Simulation summary

At the r2SCAN+rVV10 level, Nb₄Pd (Fmmm, No. 69) shows a conventional cell volume (20 atoms) of 342.6 Å³ and a volume per atom of 17.13 Å³. According to r2SCAN, rhodochrosite (manganese carbonate) has a conventional cell volume (hexagonal axes) of 307.2 Å³ and a number of formula units Z of 6. At the r2SCAN level, BaAgAuIn (R3m, No. 160) shows a conventional cell volume (hexagonal axes, 12 atoms) of 340.1 Å³. At the PBEsol level, BeZn2STe2 (P63mc) shows a conventional cell volume of 276.3 Å³, a number of formula units Z of 2 and a volume per atom of 23.02 Å³. According to r2SCAN, CeNiGa₂ (Cmmm, No. 65) has a conventional cell volume (16 atoms) of 303.0 Å³. At the PBEsol level, PdAgZnAl (F-43m) shows a conventional cell volume (16 atoms) of 233.6 Å³. At the SevenNet-l3i5 (machine-learned potential) level, FePd (Pm-3m) (remark: not the ground state) shows a conventional cell volume of 29.07 Å³ and a number of formula units Z of 1. At the r2SCAN+rVV10 level, Zn₄Be₃H₄Te₅ (C2, No. 5) shows a conventional cell volume of 631.7 Å³, a number of atoms in the cell of 32 and a volume per atom of 19.74 Å³. At the PBEsol level, In3AlP3Sb (R3m) shows a conventional cell volume (hexagonal axes) of 626.2 Å³ and a number of formula units Z of 3. At the LDA level, ordered In₀.₃₇₅Ga₀.₅Al₀.₁₂₅As (Pm, No. 6) shows a conventional cell volume (16 atoms) of 387.2 Å³ and a volume per atom of 24.20 Å³. According to PBE, Ni2TiSn (Fm-3m) has a conventional cell volume of 230.1 Å³ and a number of atoms in the cell of 16. At the PBEsol level, AuAgIn (I4mm, No. 107) shows a conventional cell volume of 111.4 Å³, a number of formula units Z of 2 and a volume per atom of 18.56 Å³. At the SevenNet-0 (machine-learned potential) level, Al₃BAs₄ (Amm2, No. 38) shows a conventional cell volume of 337.3 Å³ and a number of atoms in the cell of 16. According to r2SCAN+rVV10, K3CeP2 (Ibam) has a conventional cell volume (24 atoms) of 864.5 Å³. At the PBEsol level, HfZrCAs (P4/mmm, No. 123) shows a conventional cell volume of 64.50 Å³ and a number of atoms in the cell of 4. At the GFN1-xTB (tight binding) level, SnGeSi (P3m1, No. 156) shows a conventional cell volume (Z = 2) of 156.1 Å³.